Calculated properties

NaPr$_{2}$RuO$_{6}$ (P2$_{1}$/c) by r2SCAN => bulk modulus K 123 GPa
CaRh$_{3}$Cu$_{2}$ (P6/mmm) by r2SCAN => bulk modulus K 145 GPa